trigonal CsLi2AcBi2 (P-3m1) by r2SCAN+rVV10 → volume 34.9 Å³ per atom
Ta3Ir (Pm-3n) by r2SCAN meta-GGA → bulk modulus 260 GPa
monoclinic Mg5VO6 (C2/m) by r2SCAN+U → volume 9.5 Å³ per atom
Zn0.143Mg0.857V2O6 (C2/m), substitutionally disordered alloy by HSE06 hybrid DFT → theoretical band gap 4.10 eV
monoclinic Al4N2PAs (Cm) by r2SCAN meta-GGA → energy of formation -0.71 eV per atom
trigonal Ga3O4F (P-3), (0001) facet by r2SCAN+rVV10 → surface semilocal ionisation energy 9.29 eV, surface semilocal electron affinity 5.58 eV
triclinic C13H13N5S (P-1) by r2SCAN+rVV10 → field gradient Vzz (S) 21.3 ×10²¹ V/m², field gradient's asymmetry (S) 0.03, quadrupole coupling size (S) 35.7 MHz, highest NQR line (S) 17.9 MHz
film of Co3V on HfO2 by r2SCAN with HSE06 band edges (remark: a learned potential made the glass; doubtful) → hole barrier 3.799 eV
monoclinic CaWO4 (calcium wolframate) (P2/c) by HSE06 hybrid DFT → theoretical least direct gap 5.13 eV, theoretical band gap with spin-orbit coupling 4.95 eV
tetragonal LaPdAuSn2 (I-4m2) by r2SCAN meta-GGA → electrons per atom (filled shells, Au 5d) 9.6, band centre from the Fermi level (filled shells, Au 5d) -5.16 eV, electrons per atom (filled shells, Sn 5s) 1.4, band centre from the Fermi level (filled shells, Sn 5s) -7.89 eV, electrons per atom (filled shells, Sn 5p) 2.9, band centre from the Fermi level (filled shells, Sn 5p) -3.10 eV
Ru5Cu (P-6m2) by r2SCAN meta-GGA → resistivity times mean free path, ρλ (along c) 10.86 10⁻¹⁶ Ω m²
monoclinic LaYSc2Au4Si4 (C2/m) by PET-OMAD-S (machine-learned potential) → energy of formation -0.85 eV per atom
orthorhombic LaZn2 (Imma) by r2SCAN with the coupling to phonons → Sommerfeld coefficient γ in r2SCAN 13.04 mJ/(mol K²)
Ca3AsBrCl2 (P4/mmm) by HSE06 hybrid DFT → lowest optical phonon at the zone centre (negative if imaginary) 38.62 cm⁻¹
a-Pb18.4Bi15.6W6O59.9 by r2SCAN+rVV10 (remark: a learned potential made the glass) → density 8.24 g/cm³
orthorhombic CeRhAs (Pnma), (101) facet, terminated by As over Rh, from the bulk band edges by r2SCAN meta-GGA → surface electron affinity 3.80 eV
monolayer WSe2 on TaS2 by r2SCAN+rVV10 with HSE06 band edges (remark: this method failed a lab check: a barrier's change between two contacts, against spectra) → electron barrier 1.91 eV, hole barrier -0.159 eV
ScGaAl2N4 (P3m1), -1% uniaxial strain along [0001] by HSE06 hybrid DFT → theoretical smallest direct gap 4.407 eV
tetragonal SrIrPdGaSn (P4/nmm) by r2SCAN meta-GGA → shear modulus 26.3 GPa, Young's modulus 72.7 GPa, Poisson ratio 0.38, density 9.07 g/cm³, hydrostatic bulk modulus 101 GPa, universal anisotropy index 0.40
tetragonal LaEu2SnN (P4/mmm) by r2SCAN+rVV10 → reflectance (450 nm) 39 %, reflectance (550 nm) 38 %, reflectance (633 nm) 41 %, reflectance (650 nm) 41 %
GaCrSe3 (Pnma) by r2SCAN meta-GGA → bulk over shear modulus 1.70, longitudinal sound speed 3.60 km/s, transverse sound speed 2.07 km/s, mean sound speed 2.29 km/s, Debye temperature 236 K, minimum lattice thermal conductivity 0.51 W/(m K)
tetragonal Ti2AlCN2 (I4mm), P = 8 GPa by PBEsol+DMFT → largest lasting moment of a d shell in the paramagnet 0.061 μB, largest instantaneous moment of a d shell 1.461 μB, mass enhancement of the quasiparticles 1.121
Y7BBr12 (R-3) by r2SCAN+rVV10 → mean Bader basin volume (Y) 16.2 Å³, mean Bader basin volume (B) 26.2 Å³, mean Bader basin volume (Br) 35.9 Å³
baddeleyite (zirconium(IV) oxide), F interstitial paired with a Ca atom occupying a Zr lattice site by HSE06 hybrid DFT (remark: Ca_Zr–F_i(-1) can rearrange into a lower defect; the host may rearrange around Ca_Zr–F_i(-1); Ca_Zr–F_i can rearrange into a lower defect) → transition level above valence band (-1/-3) 2.10 eV, transition level below conduction band (-1/-3) 3.11 eV